Simulation summary

## LaNi4Sn12 (Im-3)
r²SCAN results
N_5d(E$_F$) of La in states/(eV·La atom): 0.35
N_4f(E$_F$) of La in states/(eV·La atom): 0.20
N_3d(E$_F$) of Ni in states/(eV·Ni atom): 0.21
N_5s(E$_F$) of Sn in states/(eV·Sn atom): 0.048
N_5p(E$_F$) of Sn in states/(eV·Sn atom): 0.37

## La$_2$YAl (#99)
r²SCAN results
N_5d(E$_F$) of La in states/(eV·La atom): 0.70
N_4f(E$_F$) of La in states/(eV·La atom): 0.092
N_4d(E$_F$) of Y in states/(eV·Y atom): 0.58
N_3p(E$_F$) of Al in states/(eV·Al atom): 0.41